Computed values

Calculations on Br replacing Se in orthorhombic Ca2SiSe4 (space group Pnma) (direct coordinates 0.41 0.25 0.25, Wyckoff symbol 4c) with r2SCAN+rVV10 with HSE06 band edges yield a ZPL position for hole capture by a center of charge 0 of 2.26 eV, an E_rel (h⁺ capture at q = 0) of 0.85 eV, an average phonon energy for hole capture in charge state 0 of 21 meV, a Huang–Rhys factor (lower bound) for hole capture in the 0 charge state of 41.5, a crossing-point barrier for nonradiative multiphonon hole capture by the center in charge state 0 of 0.58 eV and an emission peak energy for radiative hole capture in charge state 0 of 1.41 eV.
With HSE06, we obtain for Mo on Si's site in HfSiO4 (space group I41/amd) a ZPL position for hole capture by a center of charge 0 of 3.64 eV, an E_rel (h⁺ capture at q = 0) of 1.06 eV, an average phonon energy for hole capture in charge state 0 of 88 meV, a Huang–Rhys factor (lower bound) for hole capture in the 0 charge state of 12.2, a crossing-point barrier for nonradiative multiphonon hole capture by the center in charge state 0 of 1.56 eV and an emission peak energy for radiative hole capture in charge state 0 of 2.57 eV.
With r2SCAN with HSE06 band edges, we obtain for Cr replacing Sn in monoclinic tin(IV) sulfite (space group P21/c) (remark: further charges may be stable) a ZPL position for electron capture by a center of charge 0 of 2.93 eV, a Franck–Condon shift for electron capture at charge 0 of 0.71 eV, an avg. phonon energy (e⁻ capture at q = 0) of 96 meV, a lower bound on the Huang–Rhys factor S for electron capture in charge state 0 of 7.4 and an emission peak energy for radiative electron capture in charge state 0 of 2.21 eV.
Calculations on Be vacancy in Na2BeSiO4 (space group P21/c) with r2SCAN with HSE06 band edges yield a ZPL position for electron capture by a center of charge -1 of 3.16 eV, a Franck–Condon shift for electron capture at charge -1 of 1.45 eV, an avg. phonon energy (e⁻ capture at q = -1) of 75 meV, a lower bound on the Huang–Rhys factor S for electron capture in charge state -1 of 19.2, a classical barrier for nonradiative electron capture in the -1 charge state of 0.51 eV and an emission peak energy for radiative electron capture in charge state -1 of 1.71 eV.
With r2SCAN with HSE06 band edges, we obtain for a Bi antisite on the Ag site in tetragonal AgBi4F13 (space group I-4) (remark: further charges may be stable) a ZPL position for hole capture by a center of charge +1 of 3.36 eV, an E_rel (h⁺ capture at q = +1) of 1.69 eV, an average phonon energy for hole capture in charge state +1 of 35 meV, a Huang–Rhys factor (lower bound) for hole capture in the +1 charge state of 49.0, a crossing-point barrier for nonradiative multiphonon hole capture by the center in charge state +1 of 0.41 eV and an emission peak energy for radiative hole capture in charge state +1 of 1.67 eV.
With r2SCAN with HSE06 band edges, we obtain for a Zn vacancy defect in triclinic barium zinc pyrophosphate (space group P-1) a ZPL position for electron capture by a center of charge -1 of 3.88 eV, a Franck–Condon shift for electron capture at charge -1 of 1.46 eV, an avg. phonon energy (e⁻ capture at q = -1) of 75 meV, a lower bound on the Huang–Rhys factor S for electron capture in charge state -1 of 19.5, a classical barrier for nonradiative electron capture in the -1 charge state of 1.00 eV and an emission peak energy for radiative electron capture in charge state -1 of 2.42 eV.
Calculations on an O vacancy defect in tetragonal Ba3Y2O6 (space group I4/mmm) (on the 8g position, fractional coordinates 0, 0.5, 0.08) with r2SCAN with HSE06 band edges (remark: further charges may be stable) yield a ZPL position for hole capture by a center of charge +1 of 2.88 eV, an E_rel (h⁺ capture at q = +1) of 0.94 eV, an average phonon energy for hole capture in charge state +1 of 41 meV, a Huang–Rhys factor (lower bound) for hole capture in the +1 charge state of 22.7, a crossing-point barrier for nonradiative multiphonon hole capture by the center in charge state +1 of 1.01 eV and an emission peak energy for radiative hole capture in charge state +1 of 1.94 eV.
Calculations on Sr vacancy in Sr4AlNbO8 (space group P21/c) (site 4e at 0.36 0.72 0.79) with r2SCAN with HSE06 band edges (remark: further charges may be stable) yield a ZPL position for electron capture by a center of charge -1 of 3.30 eV, a Franck–Condon shift for electron capture at charge -1 of 1.13 eV, an avg. phonon energy (e⁻ capture at q = -1) of 59 meV, a lower bound on the Huang–Rhys factor S for electron capture in charge state -1 of 19.1, a classical barrier for nonradiative electron capture in the -1 charge state of 1.05 eV and an emission peak energy for radiative electron capture in charge state -1 of 2.18 eV.